Calculated properties

Hf4MoCN4 [I4mm] by MS0 => volume of the unit cell 227.1 Å³, number of atoms in the cell 20, volume per atom 11.35 Å³
intermetallic YLuZnIn [I4/mmm] by SevenNet-l3i5 (machine-learned potential) (remark: doubtful: it relaxed to a cell whose proportions differ from the given one's by over 8%) => volume of the conventional unit cell 387.2 Å³, number of formula units Z 4
SbSe2 [Pa-3] by r2SCAN+D3(BJ) => cell volume V 312.6 Å³, number of formula units Z 4
Tl3AsSe2S [Cm] by SevenNet-l3i5 (machine-learned potential) => cell volume V 437.4 Å³, number of formula units Z 2, volume per atom 31.25 Å³
intermetallic Hg4AgAl3 [P4/mmm] by PBEsol => cell volume (8 atoms) 155.0 Å³
BaZn2In [R3m] by r2SCAN => cell volume (hexagonal axes, 12 atoms) 327.8 Å³, volume per atom 27.32 Å³
scandium cadmium indium carbide (ScCdInC2) [P-4m2] by MACE-MPA-0 (machine-learned potential) => unit cell volume 87.54 Å³, number of formula units Z 1
CoNi3GeSi3 [R3] by r2SCAN => unit cell volume (hexagonal axes, 24 atoms) 270.8 Å³
strontium tantalum oxide (SrTa3O4) [Ama2] by r2SCAN => cell volume V (64 atoms) 899.2 Å³
NaIO3 [Pnma] by r2SCAN+rVV10 => unit cell volume 286.0 Å³, number of atoms in the cell 20
Tm6Ni2Sn [Immm] by PBE => unit cell volume (36 atoms) 874.8 Å³
Fe2Co2PdPtMnNi [R3m] by MACE-MPA-0 (machine-learned potential) => conventional cell volume (hexagonal axes) 310.5 Å³, number of formula units Z 3, volume per atom 12.94 Å³